First-principles data

compound, symmetry, theory, result
calcium iron nickel silicide (CaFeNiSi2), "I-4m2, tetragonal", PBEsol+DMFT, electronic heat capacity coefficient γ 7.275 mJ/(mol K²)
V-W-Rh-Pt compound VWRhPt, "Pmmm, orthorhombic", r²SCAN, energy above hull 66 meV/atom; cohesive energy 6.31 eV/atom; states at Fermi level 0.50 per eV per atom; unenhanced Sommerfeld coefficient 4.68 mJ/(mol K²); density 15.47 g/cm³; formation energy with spin-orbit coupling -0.367 eV/atom
Ag-Au-In compound Ag4Au2In3, "P-1, triclinic", r²SCAN, energy above hull 74 meV/atom; cohesive energy 2.93 eV/atom; states at Fermi level 0.26 per eV per atom; unenhanced Sommerfeld coefficient 5.58 mJ/(mol K²); density 11.42 g/cm³; formation energy with spin-orbit coupling -0.097 eV/atom
zirconium iridium silicide (Zr2Ir3Si4), "Cmce, orthorhombic", r²SCAN, energy above hull 14 meV/atom; cohesive energy 6.70 eV/atom; states at Fermi level 0.28 per eV per atom; unenhanced Sommerfeld coefficient 6.03 mJ/(mol K²); density 10.6 g/cm³; formation energy with spin-orbit coupling -0.974 eV/atom